Simulation summary

Formula	Space group	Functional	Bare conduction-electron plasma energy Ep [eV]	Energy of the lowest-lying plasmon [eV]	LSPR quality factor −ε′/ε″ (λ = 633 nm)	Total solar absorptance of an opaque surface [%]	T_lum (film thickness 10 nm) [%]	Hyperbolic window width [eV]
Ta₂NbRh	Ama2	DFT (r2SCAN)	3.74	10.41	0.10	34	10	0.00